{"formula": "YTe5", "sg": "Cmcm, No. 63", "xc": "r²SCAN+rVV10", "unit-cell volume [Å³]": 861.6, "number of atoms in the cell": 24, "volume per atom [Å³]": 35.90}
{"formula": "Rb3TaTe5", "sg": "P-62m, No. 189", "xc": "r²SCAN+rVV10", "unit-cell volume (18 atoms) [Å³]": 649.4}
{"formula": "Mo4Al2CN", "sg": "P-31m", "xc": "PET-OMat-S (machine-learned potential)", "unit-cell volume (Z = 3) [Å³]": 312.8, "volume per atom [Å³]": 13.03}
{"formula": "LiRhS2", "sg": "P-3m1, No. 164", "xc": "r²SCAN", "unit-cell volume [Å³]": 62.84, "number of atoms in the cell": 4}